Nb2W2VC5 (P3m1) was studied in rSCAN, where its density of states within about 0.2 eV of the Fermi energy equals 0.571 states/eV per atom. NaAg2YBr6 (R3) was studied in r2SCAN+rVV10, where its electron effective mass m* equals 0.37 m0. Within DFT-r2SCAN, PdCu2Ag (P4/mmm) is found to have a Debye temperature from elastic constants of 292.3 K. C12H14N4O5 (P-1) was studied in r2SCAN with spin–orbit coupling, where its hole-band spin splitting equals 0.00 meV, its linear spin-splitting coefficient for holes equals 0.00 eV Å, its conduction band spin-splitting energy equals 0.00 meV and its CB spin-splitting coefficient α equals 0.00 eV Å. Within HSE06 with spin–orbit coupling, the Ge0.0625Si0.9375/Ge0.59375Si0.40625 heterojunction grown on Si(001) is found to have an electron barrier from Ge0.0625Si0.9375 into Ge0.59375Si0.40625 of 0.194 eV, a hole barrier from Ge0.0625Si0.9375 into Ge0.59375Si0.40625 of -0.554 eV, a calculated band gap of Ge0.0625Si0.9375 of 1.07 eV and a calculated band gap of Ge0.59375Si0.40625 of 0.713 eV. Within r2SCAN+rVV10, C6H8N2S4 (P21/c) is found to have a mean Bader atomic volume of carbon of 8.7 Å³, a mean Bader atomic volume of hydrogen of 5.9 Å³, a mean Bader atomic volume of nitrogen of 14.5 Å³ and a mean Bader atomic volume of sulfur of 25.1 Å³. Within DFT-HSE06, hexagonal tungsten carbide (P-6m2) (+2.25% shear strain between [0001] and [11-20]) is found to have a lowest Γ-point phonon frequency excluding acoustic modes (imaginary reported as negative) of 577.5 cm-1. Within DFT-PBE, wurtzite cadmium sulfide is found to have a static relative permittivity of 10.0. When it is measured, the static permittivity is 9.1 (hexagonal, 298 K). CuScSe2 (P3m1) was studied in DFT-PBEsol (remark: doubtful: it relaxed to a cell whose proportions differ from the given one's by over 8%), where its V/N equals 22.8 Å^3/atom. C14H14N6O (Cc) was studied in r2SCAN+rVV10, where its occupation n_2p per C atom equals 2.8, its occupied C 2p band centre relative to the VBM equals -4.30 eV, its occupation n_1s per H atom equals 0.7, its occupied H 1s band centre relative to the VBM equals -5.93 eV, its occupation n_2p per O atom equals 4.4 and its occupied O 2p band centre relative to the VBM equals -3.39 eV. Within DFT-r2SCAN, L12 Sc3In is found to have a rigidity modulus of 44 GPa and a tensile modulus of 107 GPa. lithium nitrate (0001) (R-3c) (a half layer of Li termination above NO3, from the bulk band edges) was studied in DFT-r2SCAN, where its surface IP equals 6.62 eV. Within r2SCAN+rVV10, Ca2ScZrSb4 (P2/m) is found to have a second-order elastic constant C11 of 90.3 GPa, a second-order elastic constant C12 of 31.2 GPa, a second-order elastic constant C13 of 47.2 GPa, a second-order elastic constant C22 of 90.4 GPa, a second-order elastic constant C23 of 47.4 GPa and a second-order elastic constant C33 of 81.5 GPa. FePt4Zn (P4/mmm) was studied in DFT-r2SCAN, where its V/N equals 14.5 Å^3/atom. Zr3Fe8Cu (R3m) was studied in DFT-r2SCAN, where its net spin moment equals 1.28 μ_B/atom. Sr2Te2S5 (P-1) was studied in r2SCAN+rVV10, where its electron DOS effective mass equals 1.0 m0, its effective density of states in the conduction band at 300 K equals 2.6e+19 cm⁻³, its energy separation to the next conduction band equals 0.42 eV, its hole effective mass m_p* equals 1.5 m0, its valence-band density-of-states effective mass equals 3.7 m0 and its valence band effective density of states N_v at 300 K equals 1.8e+20 cm⁻³. Ba3CaSn3 (Cmcm) was studied in DFT-HSE06, where its calculated E_gap with SO coupling equals 0.00 eV. Within r2SCAN+rVV10, bilayer MoTe2 in the 1T′ phase (remark: this method failed a lab check: work of separation) is found to have an energy per unit area required to separate the layers of 0.330 J/m^2. NiU2O6 (P321) was studied in r2SCAN+U (remark: without LO-TO splitting), where its highest-frequency Γ mode without LO–TO splitting equals 740 cm-1. Within DFT-r2SCAN, Ba2Pt4Ge3Bi (P-4m2) is found to have an Im ε_inter at ħω = 0.5 eV of 52, an Im ε_inter at ħω = 0.75 eV of 35, an Im ε_inter at ħω = 1 eV of 37, an Im ε_inter at ħω = 1.25 eV of 24, an Im ε_inter at ħω = 1.5 eV of 22 and an Im ε_inter at ħω = 2 eV of 20. Rh3In4 (R-3m) was studied in DFT-r2SCAN, where its ρλ along the worst axis equals 21.9 ×10⁻¹⁶ Ω m². LaWN3 (R3c) was studied in DFT-r2SCAN, where its E_f equals -1.22 eV/atom. MgAu2Sn (Cmcm) was studied in DFT-r2SCAN, where its bare conduction-electron plasma energy E_p equals 6.94 eV, its lowest of the three principal unscreened plasma energies equals 6.39 eV, its lowest plasmon excitation energy equals 10.63 eV, its −ε′/ε″ (633 nm) equals 1.5, its percentage of solar radiation absorbed by an opaque slab equals 18 % and its fraction of daylight transmitted by a 10-nm-thick film equals 20 %. CaNi6P4 (P-6m2) was studied in DFT-r2SCAN, where its Ca-3d N(E_F) per eV per Ca atom equals 0.20, its Ni-3d N(E_F) per eV per Ni atom equals 0.54 and its P-3p N(E_F) per eV per P atom equals 0.34. Holes in Cu2ZnSiTeS3 (Cm) was studied in HSE06 with spin–orbit coupling, where its thermoelectric power at 600 K and a carrier density of 1e+18 cm⁻³ equals 686 μV/K, its thermoelectric power at 600 K and a carrier density of 1e+19 cm⁻³ equals 487 μV/K, its thermoelectric power at 600 K and a carrier density of 1e+20 cm⁻³ equals 290 μV/K and its thermoelectric power at 600 K and a carrier density of 1e+21 cm⁻³ equals 105 μV/K. Sc4PdNi2Cu (R-3m) (+1% biaxial strain in the (10-10) plane) was studied in MACE-MPA-0 (machine-learned potential), where its lowest Γ-point phonon frequency excluding acoustic modes (imaginary reported as negative) equals 68.56 cm-1. BiMg2Sc3S8 (R-3m) (start: r²SCAN, carriers: holes) was studied in G₀W₀@r2SCAN, with spin-orbit coupling where it matters, averaged at 300 K, over all directions, where its average effective mass of holes in one-shot GW equals 0.89 m0. Within DFT-r2SCAN, La3Sn2O (Pnma) is found to have a density of states at the Fermi level of 0.37 per eV per atom. BaSiS3 (C2/c) was studied in r2SCAN+rVV10, where its rms atomic displacement of barium per Cartesian direction at 0 K equals 0.043 Å, its rms atomic displacement of silicon per Cartesian direction at 0 K equals 0.051 Å and its rms atomic displacement of sulfur per Cartesian direction at 0 K equals 0.059 Å. Li3CePa2Te6 (C2/m) was studied in r2SCAN+rVV10, where its nearest-neighbour Li–Te distance equals 2.97 Å, its nearest-neighbour Pa–Te distance equals 3.12 Å and its nearest-neighbour Ce–Te distance equals 3.19 Å. Within HSE06 with spin–orbit coupling, hole transport in K4P3 (Cmcm) is found to have a thermoelectric power at 900 K and a carrier density of 1e+18 cm⁻³ of 0 μV/K, a thermoelectric power at 900 K and a carrier density of 1e+19 cm⁻³ of 0 μV/K, a thermoelectric power at 900 K and a carrier density of 1e+20 cm⁻³ of -1 μV/K and a thermoelectric power at 900 K and a carrier density of 1e+21 cm⁻³ of -8 μV/K. Within r2SCAN with HSE06 band edges, a La vacancy (VLa) in KNaLaNbO5 (P4/nmm) (in the growth that favours it most) is found to have an E_form (E_F at midgap) of 2.86 eV.